DFT results

Ag₂BaS₂ in P-3m1, No. 164, p-type carriers
functional: r2SCAN + spin-orbit coupling
maximum power factor per unit relaxation time (PF/τ) at 300 K: 19 ×10¹⁰ W/(m K² s)
maximum power factor per unit relaxation time (PF/τ) at 600 K: 53 ×10¹⁰ W/(m K² s)
maximum power factor per unit relaxation time (PF/τ) at 900 K: 80 ×10¹⁰ W/(m K² s)

UTl₂Te₃O₁₂ in R-3m, No. 166
functional: r²SCAN
mean Bader effective charge QB of Tl: 0.87 e
mean Bader effective charge QB of U: 2.85 e
mean Bader effective charge QB of Te: 3.33 e
mean Bader effective charge QB of O: -1.22 e

MnCrP₂O₈ in P2₁/m, No. 11, at 600 K
functional: r2SCAN+U
force from third-order IFCs as % of that from second-order IFCs at classical thermal displacements: 18
% of heat-carrying phonon scattering from 4ph processes: 11
percentage of lattice thermal conductivity from wave-like tunnelling: 11

Al₅Co₆Ti in Cmmm, No. 65, point defect V(Al)⁰ (site 3 of 3), 36-atom cell, from the pure elements
functional: GGA-PBEsol
energy of formation: 3.0 eV